DFT results

monoclinic YAu2(SO4)4 (C2/m, #12)
functional: r²SCAN shifted to the HSE06 gap
theoretical absorption onset relative to the band gap: 0.12 eV
E_onset (direct absorption, α = 10/μm): 4.01 eV
absorption coefficient at 589 nm from direct transitions: 1.3 per μm
maximum theoretical PV efficiency for a 0.5-micrometer-thick absorber (direct absorption only): 4.2 %

hexagonal Rb2KBi (P63/mmc, #194)
functional: r²SCAN+rVV10 shifted to the HSE06 gap
theoretical absorption onset relative to the band gap: 0.22 eV
E_onset (direct absorption, α = 10/μm): 1.74 eV
absorption coefficient at 589 nm from direct transitions: 33 per μm
maximum theoretical PV efficiency for a 0.5-micrometer-thick absorber (direct absorption only): 9.5 %

monoclinic Tl5IF4 (C2/m, #12)
functional: r²SCAN+rVV10 shifted to the HSE06 gap
theoretical absorption onset relative to the band gap: 0.41 eV
E_onset (direct absorption, α = 10/μm): 3.30 eV
absorption coefficient at 589 nm from direct transitions: 0.00 per μm
maximum theoretical PV efficiency for a 0.5-micrometer-thick absorber (direct absorption only): 5.4 %

hexagonal NaSnN (P63mc, #186)
functional: r²SCAN+rVV10 shifted to the HSE06 gap
theoretical absorption onset relative to the band gap: 0.50 eV
E_onset (direct absorption, α = 10/μm): 2.83 eV
absorption coefficient at 589 nm from direct transitions: 0.00 per μm
maximum theoretical PV efficiency for a 0.5-micrometer-thick absorber (direct absorption only): 11.8 %